Simulation summary

| crystal | symmetry | case | theory | remark | result | measured |
|---|---|---|---|---|---|---|
| trigonal Ga3Al3TeSe2S3 | P31m | - | HSE06+D3(BJ) | - | calculated bandgap energy 1.80 eV | - |
| hexagonal EuGaGe | P63/mmc | - | r²SCAN | - | spectral position of the reflectivity minimum 430 nm; reflectance at the local minimum of the reflection spectrum 42 % | - |
| crystalline Hf3MoN4 on amorphous HfO2 with 2 O/nm² between them | - | - | r²SCAN | a learned potential made the glass | electrode work function (WF) after interface cleavage 5.077 eV; unrelaxed work of separation 4.731 J/m² | - |
| γ-MoC | - | (0001)-plane biaxial strain: -1% | HSE06 | - | mean density of states in a window of roughly ±0.2 eV centred on E_F 0.151 states/eV per atom; Fermi velocity averaged over the Fermi surface 6.442 10⁵ m/s; energy relative to the unstrained structure 5.755 meV/atom; average in-plane stress (tensile positive) -9.295 GPa | - |
| monoclinic LaAuSO2 | P21 | (001)-plane biaxial strain: -2.4% | r²SCAN | - | lowest zone-centre optic mode frequency (negative when imaginary) 44.44 1/cm | - |
| triclinic Tl2SiSe3 | P-1 | (001) in-plane biaxial strain of -2.4%, no out-of-plane cell relaxation | r²SCAN | - | calculated bandgap energy 1.75 eV | unstrained Tl2SiSe3 (phase not stated): band gap 2.1 eV |
| skutterudite CoAs3 | - | calculated at 300 K | r²SCAN | - | frequency ω at which the normalized cumulative κ_L reaches 50% 72 1/cm; frequency ω at which the normalized cumulative κ_L reaches 90% 182 1/cm | - |
| trigonal BaRuSbO6 | P312 | - | HSE06 | - | calculated largest eigenvalue gap in the neighborhood of the Fermi level 1.942 eV; calculated ε(lowest unoccupied) − ε(highest occupied) 1.942 eV; largest single-site spin moment (m_max) 2.143 μB | - |
| half-Heusler ZrPdPb | - | - | r²SCAN | - | magnetization M 0.00 μB/atom | - |
| Y3Mg4Ag | P4/mmm | - | r²SCAN | - | intensity reflection coefficient at 450 nm 56 %; intensity reflection coefficient at 550 nm 60 %; intensity reflection coefficient at 633 nm 64 %; intensity reflection coefficient at 650 nm 64 % | - |
| trigonal Sr3Ta2MoO9 | P-3m1 | - | r²SCAN | - | site-averaged Mo spin moment (incl. induced contributions) 1.99 μB | - |
| tetragonal Ba2Ag4GaSn3 | P-4m2 | - | r²SCAN | - | ρ × λ (worst axis) 23.7 ×10⁻¹⁶ Ω m² | - |